First-principles data

When Nb2Ru (I4/mmm) is calculated with LDA, the elastic constant C13 is 171.2 GPa, the elastic constant C33 is 362.3 GPa, the elastic constant C44 is 74.87 GPa, the Poisson's ratio (Hill average) is 0.380, the longitudinal speed of sound in a polycrystal is 5.705 km/s and the transverse speed of sound in a polycrystal is 2.514 km/s.

We ran r²SCAN+rVV10 with HSE06 band edges on Ta on Ge's site in alpha-GeTe (R3m) (in the growth that favours it most) and found that its formation energy with Fermi level at valence band top (charge +3) is 1.79 eV, its formation energy with Fermi level at valence band top (charge +2) is 1.95 eV, its formation energy with Fermi level at valence band top (charge +1) is 2.21 eV, its formation energy with Fermi level at valence band top (charge 0) is 2.65 eV, its formation energy with Fermi level at valence band top (charge -2) is 4.04 eV and its formation energy with Fermi level at valence band top (charge -3) is 4.96 eV.

When Li3TaO4 (C2/m) is calculated with HSE06+BSE, the binding energy of the lowest direct exciton is 1.065 eV and the refractive index at 589 nm with excitons is 2.039.

When Pm-3m RuAl(100) on Fddd Sc2Se3(111) is calculated with r²SCAN+rVV10 (remark: this method failed a lab check: work of separation), the work of separation is 2.52 J/m².

When Ni2Zn (P2/m) is calculated with r²SCAN, the plasma frequency is 5.07 eV, the rms Fermi velocity is 3.79 ×10⁵ m/s, the resistivity times mean free path is 8.82 ×10⁻¹⁶ Ω m², the lowest plasma frequency is 4.54 eV, the highest plasma frequency is 5.41 eV and the resistivity times mean free path along best axis is 7.20 ×10⁻¹⁶ Ω m².

We ran r²SCAN on TaAl₂ intermetallic (I4₁/amd) and found that its smallest cell that fits ZnO(0001) within 2% is 127 Å² and its strain at the best simple match to ZnO(0001) is 21.3 %.

We ran r²SCAN on calcium lanthanum plutonium oxide (CaLaPuO₆) (P-31c) and found that its electron density of states mass is 33 m_e, its effective density of conduction states at 300 K is 4.8e+21 per cm³, its distance to the next conduction band of its spin is 0.02 eV, its hole mass is 3.0 m_e, its hole density of states mass is 3.5 m_e and its effective density of valence states at 300 K is 1.7e+20 per cm³.

We ran r²SCAN on Na3AsO3S (R3c) and found that its nearest neighbours (As–O) is 1.69 Å, its nearest neighbours (As–S) is 2.18 Å and its nearest neighbours (Na–O) is 2.34 Å.